DFT results

1. Al1 Au1 (P3̄m1, No. 164), 4 + 4 superlattice: GGA-PBEsol (remark: doubtful) density of states within about 0.4 eV of the Fermi level 0.319 states/eV per atom
2. Co1 Ni1 Pd1 (P3m1, No. 156), Au replacing Pd (site 1 of 4), 25% Au: r²SCAN (remark: doubtful) density of states within about 0.4 eV of the Fermi level 0.988 states/eV per atom, net spin moment of the cell 11.94 μB
3. C14 Mo₂Co₃Si: GGA-PBEsol (remark: doubtful: two programs disagree under PBEsol) density of states within about 0.4 eV of the Fermi level 1.155 states/eV per atom
4. Hf3 O1 Zr1 (P1, No. 1), neutral O self-interstitial, 30-atom cell: MS0 density of states within about 0.4 eV of the Fermi level 0.547 states/eV per atom
5. tetragonal GeP (I4mm, No. 107): GGA-PBEsol density of states within about 0.4 eV of the Fermi level 0.212 states/eV per atom
6. Hg1 S2 V1 (Pmc2₁, No. 26), no spin: v2-sregTM density of states within about 0.4 eV of the Fermi level 0.597 states/eV per atom
7. Cu4TiSiSe2Te4 (Cm): TASK density of states within about 0.4 eV of the Fermi level 0.441 states/eV per atom
8. Hf2 Sc1 Ti1 Zr4 (P4/mmm, No. 123): HSE density of states within about 0.4 eV of the Fermi level 1.080 states/eV per atom
9. ordered Cd₀.₅Hg₀.₅BiAs (Pm, No. 6): r²SCAN density of states within about 0.4 eV of the Fermi level 0.323 states/eV per atom, highest zone-centre vibration of the computed cell 161.2 cm⁻¹, energy of mixing from HgBiAs and CdBiAs in the P3m1 structure 7.247 meV/atom
10. Fe1 Ge1 Pb1 (Pbcm, No. 57): rSCAN density of states within about 0.4 eV of the Fermi level 0.645 states/eV per atom, spin polarisation near the Fermi level -31.95 %, largest spin moment on one atom 2.679 μB
11. Pt2BiSbAs2 (P21): TPSS density of states within about 0.4 eV of the Fermi level 0.200 states/eV per atom
12. In4HgSeTeS (P2/m), 3 + 3 superlattice: r²SCAN density of states within about 0.4 eV of the Fermi level 0.319 states/eV per atom
13. Cd5 Se8 Sn3 (R3̄m, No. 166), +3% biaxial strain in the (0001) plane: r2SCAN+SOC density of states within about 0.4 eV of the Fermi level 0.139 states/eV per atom
14. Ga1 Mn6 Si5 Zr1 (P6̄m2, No. 187): GGA-PBEsol density of states within about 0.4 eV of the Fermi level 0.786 states/eV per atom, spin polarisation near the Fermi level 26.35 %, largest spin moment on one atom 1.577 μB
15. Ca1 Pd1 Zn11 (P1̄, No. 2), Al replacing Zn (next to 1 Ca, 1 Pd and 12 Zn), 1 in 22: HSE density of states within about 0.4 eV of the Fermi level 0.281 states/eV per atom
16. N1 O1 Ti6 (P3̄1c, No. 163): r2SCAN+D3(BJ) density of states within about 0.4 eV of the Fermi level 0.603 states/eV per atom
17. Mn2Co3Ni3 (P4mm): GGA-PBEsol (remark: doubtful) density of states within about 0.4 eV of the Fermi level 1.259 states/eV per atom, spin polarisation near the Fermi level 47.55 %, shear modulus (Hill average) 127.3 GPa, Young's modulus (Hill average) 317.3 GPa, elastic constant C11 316.2 GPa, elastic constant C12 151.6 GPa
18. Al1 O6 Sc1 V2 (R3, No. 146), neutral Al monovacancy, 40-atom cell: r²SCAN density of states within about 0.4 eV of the Fermi level 0.261 states/eV per atom, spin polarisation near the Fermi level 100 %, net spin moment of the cell 13 μB, largest spin moment on one atom 1.594 μB
19. Ge3 Zr5 (P6₃/mcm, No. 193), +2% biaxial strain in the (0001) plane: MS1 density of states within about 0.4 eV of the Fermi level 0.497 states/eV per atom
20. Pb1 Sn1 Ti6 (Amm2, No. 38): GGA-PBEsol density of states within about 0.4 eV of the Fermi level 1.183 states/eV per atom, shear modulus (Hill average) 39.66 GPa, Young's modulus (Hill average) 107.4 GPa, highest zone-centre vibration of the computed cell 275.8 cm⁻¹, energy of mixing from Ti3Sn and Ti3Pb in the Cmcm structure 1.709 meV/atom, Poisson's ratio (Hill average) 0.354
21. Mg4 Ni1 Rh1 (I422, No. 97): LDA (VWN) density of states within about 0.4 eV of the Fermi level 0.466 states/eV per atom
22. Mo5 W2 (I4/mmm, No. 139), neutral W monovacancy, 35-atom cell: GGA-PBEsol density of states within about 0.4 eV of the Fermi level 0.591 states/eV per atom
23. Mo1 N3 Nb1 Zr1 (P3̄m1, No. 164): MS-PBEl density of states within about 0.4 eV of the Fermi level 0.398 states/eV per atom
24. B2 Ca3 Ni7 (C2/m, No. 12), Co replacing Ni (12-fold site), 1 in 21: HSE density of states within about 0.4 eV of the Fermi level 0.256 states/eV per atom